Crystal; Space group; Case; Theory; Remark; Result
BaIn3Ge; #107; -; r²SCAN; -; "spectral extent of optical hyperbolicity 0.00 eV; average interband dielectric loss factor ε″ over the 800–2500 nm band 38"
Be2(BO3)I; #167; -; r²SCAN; -; ΔE_f -2.38 eV atom⁻¹
Al0.5625Ga0.4375N/In0.25Ga0.75N heterojunction on GaN(10−10); -; -; HSE06 + spin-orbit coupling; this method failed a lab check: barrier for holes; barrier height for holes going from Al0.5625Ga0.4375N to In0.25Ga0.75N -0.547 eV
Cr4GaC2As; #187; -; r²SCAN; -; DOS at E_F 0.39 per eV per atom
glassy SrTiO3; -; O interstitial (O_i), mean over sites; HSE06; "this method missed its lab check; a learned potential made the glass"; "vertical trap level above the valence band edge for q = +1 → 0 3.20 eV; vertical defect level below E_c, charge state +1 to 0 1.61 eV; vertical trap level above the valence band edge for q = -1 → -2 3.66 eV; vertical defect level below E_c, charge state -1 to -2 1.15 eV; vertical trap level above the valence band edge for q = -2 → -1 0.25 eV; vertical defect level below E_c, charge state -2 to -1 4.56 eV"
Na2CdPt2O6; C2/m; -; HSE06; -; "calculated minimum direct band gap 3.40 eV; calculated band gap including spin-orbit coupling 3.15 eV; calculated lowest direct energy gap with spin–orbit effects 3.38 eV"
Mg2SO; #65; -; OFR2; -; average volume per atom 17.1 A^3/atom
R-Nb2O5; C2/m; N on O's site, site 4i at 0.15 0 0.51, in the growth that favours it most; r2SCAN with HSE06 band edges; -; "formation energy E_f of the defect with charge 0 for a Fermi level at the top of the valence band 3.60 eV; formation energy E_f of the defect with charge -1 for a Fermi level at the top of the valence band 5.48 eV"
Sc4MoAl3; #139; -; r²SCAN; -; "principal EFG component V_zz at the Sc site 1.79 ×10²¹ V/m²; EFG asymmetry parameter η at the Sc site 0.97; magnitude of the Sc quadrupole coupling constant 9.51 MHz; maximum scandium nuclear quadrupole resonance (NQR) frequency 1.83 MHz; principal EFG component V_zz at the Mo site -1.95 ×10²¹ V/m²; EFG asymmetry parameter η at the Mo site 0.00"
Pd8PtGe2; #12; -; r²SCAN; -; "volume-normalised absorption cross-section of a small spherical particle in water over 400–700 nm 18 μm²/μm³; volume-normalised absorption cross-section of a small spherical particle in water over 700–1350 nm 4.2 μm²/μm³"
ordered Hf0.75Zr0.25O2; #121; Ho on the Zr site (Ho_Zr); HSE06; 4f levels left out; "(1+/1-) CTL above the VBM 1.29 eV; (1+/1-) CTL below the CBM 4.88 eV"
Cs2TlI3; #71; -; r2SCAN+rVV10; -; "m_h* along b 0.59 mₑ; hole mass along the a-axis 8.1 mₑ"